First-principles data

orthorhombic Au2(SeO3)2(SeO4) [Cmc2_1, No. 36]
functional: r²SCAN+rVV10 and r²SCAN
frequency of the strongest IR mode: 654 cm^-1
integrated IR intensity (strongest peak): 4049 km/mol
total infrared absorption intensity: 8790 km/mol
largest ω_LO among the polar modes: 968 cm^-1

BaAu2SiSe3S [P1]
functional: r²SCAN+rVV10 and r²SCAN
frequency of the strongest IR mode: 392 cm^-1
integrated IR intensity (strongest peak): 467 km/mol
total infrared absorption intensity: 1544 km/mol
largest ω_LO among the polar modes: 498 cm^-1

rhombohedral calcium zirconate [R-3, No. 148]
functional: DFT (r2SCAN)
frequency of the strongest IR mode: 296 cm^-1
integrated IR intensity (strongest peak): 1788 km/mol
total infrared absorption intensity: 4783 km/mol
largest ω_LO among the polar modes: 695 cm^-1

GeOF2 [Pnna]
functional: r²SCAN+rVV10 and r²SCAN
frequency of the strongest IR mode: 818 cm^-1
integrated IR intensity (strongest peak): 323 km/mol
total infrared absorption intensity: 1045 km/mol
largest ω_LO among the polar modes: 916 cm^-1

orthorhombic BaCaZnAs2 [Cmc2_1, No. 36]
functional: r²SCAN+rVV10 and r²SCAN
frequency of the strongest IR mode: 183 cm^-1
integrated IR intensity (strongest peak): 381 km/mol
total infrared absorption intensity: 1413 km/mol
largest ω_LO among the polar modes: 255 cm^-1

kieserite-type ZnSeO4·H2O
functional: DFT (r2SCAN)
frequency of the strongest IR mode: 3286 cm^-1
integrated IR intensity (strongest peak): 2861 km/mol
total infrared absorption intensity: 7056 km/mol
largest ω_LO among the polar modes: 3360 cm^-1

trigonal LaGeSbO6 [P312, No. 149]
functional: DFT (r2SCAN)
frequency of the strongest IR mode: 500 cm^-1
integrated IR intensity (strongest peak): 1997 km/mol
total infrared absorption intensity: 6984 km/mol
largest ω_LO among the polar modes: 721 cm^-1

monoclinic Sr2NbMoO6 [C2/m, No. 12]
functional: r²SCAN+U and HSE06
frequency of the strongest IR mode: 546 cm^-1
integrated IR intensity (strongest peak): 2465 km/mol
total infrared absorption intensity: 13463 km/mol
largest ω_LO among the polar modes: 734 cm^-1

monoclinic Na2CrH2F8 [C2/m, No. 12]
functional: r²SCAN+U and HSE06
frequency of the strongest IR mode: 3179 cm^-1
integrated IR intensity (strongest peak): 4977 km/mol
total infrared absorption intensity: 8779 km/mol
largest ω_LO among the polar modes: 3310 cm^-1

MnInAlF6 [P312]
functional: r²SCAN+U and HSE06
frequency of the strongest IR mode: 564 cm^-1
integrated IR intensity (strongest peak): 873 km/mol
total infrared absorption intensity: 2736 km/mol
largest ω_LO among the polar modes: 637 cm^-1

tetragonal Nb2Ir2InSb [I-42d, No. 122]
functional: DFT (r2SCAN)
frequency of the strongest IR mode: 192 cm^-1
integrated IR intensity (strongest peak): 1747 km/mol
total infrared absorption intensity: 2707 km/mol
largest ω_LO among the polar modes: 245 cm^-1

orthorhombic RbPd2F5 [Imma, No. 74]
functional: r²SCAN and HSE06
frequency of the strongest IR mode: 508 cm^-1
integrated IR intensity (strongest peak): 486 km/mol
total infrared absorption intensity: 1551 km/mol
largest ω_LO among the polar modes: 574 cm^-1